Task: estimate the BEEF-vdW result for alpha-germanium monosulfide (+1.5% shear strain between [010] and [100]).
Answer: E_strain 0.199 meV atom⁻¹ and τ_shear 0.188 GPa

Task: estimate the SCAN+rVV10 result for AlBN2 in P3m1 (+6.75% shear strain between [11-20] and [1-100]).
Answer: E_strain 14.44 meV atom⁻¹ and τ_shear 7.137 GPa

Task: estimate the r2SCAN+D3(BJ) result for monoclinic HfZrSeO5 in Pm, monoclinic (-1% uniaxial strain along [010]).
Answer: E_strain 1.268 meV atom⁻¹ and uniaxial stress σ (positive in tension) -2.960 GPa

Task: estimate the r2SCAN result for RhSn2 in Cmce (-1% uniaxial strain along [100]).
Answer: E_strain 0.943 meV atom⁻¹ and uniaxial stress σ (positive in tension) -1.389 GPa